First-principles data

RaZrS3 [Cmc2_1]
functional: r²SCAN+rVV10
cell volume (Z = 4): 522.8 Å³

CsBeH3 [C2/m]
functional: r2SCAN meta-GGA
unit-cell volume: 339.2 Å³
number of formula units Z: 4
volume per atom: 16.96 Å³

CuAl [Pm-3m]
functional: EAM (force field)
unit cell volume: 27.99 Å³
number of atoms in the cell: 2

Al3GaN4 [Pm-3m]
functional: r2SCAN meta-GGA
volume of the conventional unit cell: 69.05 Å³
number of atoms in the cell: 8

BaLaSbO5 [P-1]
functional: r2SCAN meta-GGA
volume of the unit cell: 247.7 Å³
number of atoms in the cell: 16

PbBiTe2 [R-3m]
functional: r²SCAN+rVV10
cell volume (hexagonal axes, 12 atoms): 398.9 Å³

BaAlAsO [Cmcm]
functional: r2SCAN meta-GGA
cell volume V: 336.6 Å³
number of atoms in the cell: 16

CaMgBi2 [P4/nmm]
functional: r²SCAN+rVV10
cell volume V: 235.2 Å³
number of atoms in the cell: 8
volume per atom: 29.40 Å³

Pd2Ni2PtSi3 [Pm]
functional: PET-OMat-S (machine-learned potential)
unit-cell volume: 111.8 Å³
number of atoms in the cell: 8

InGa2 [I4/mmm]
functional: HSE06 hybrid DFT
remark: doubtful: it relaxed to a cell whose proportions differ from the given one's by over 8%
unit cell volume (Z = 2): 127.0 Å³

Ti2AlO [P63/mmc]
functional: PBEsol+U
unit cell volume (8 atoms): 104.2 Å³
volume per atom: 13.02 Å³

SrGa2O4 (strontium gallate) [P2_1]
functional: SevenNet-0+D3(BJ) (machine-learned potential)
cell volume: 409.8 Å³
number of formula units Z: 4

NaCuSe [P6_3/mmc]
functional: DFT (PBEsol)
volume of the unit cell (6 atoms): 118.7 Å³

1T-HfSe2 [P-3m1]
functional: DFT-LDA
cell volume V (Z = 1): 70.81 Å³
volume per atom: 23.60 Å³

Rh7Al [Fm-3m]
functional: rMS-RPBEl
cell volume V: 437.2 Å³
number of formula units Z: 4

Ba2Pt3CuSn4 [P-4m2]
functional: DFT-LDA
cell volume: 229.5 Å³
number of atoms in the cell: 10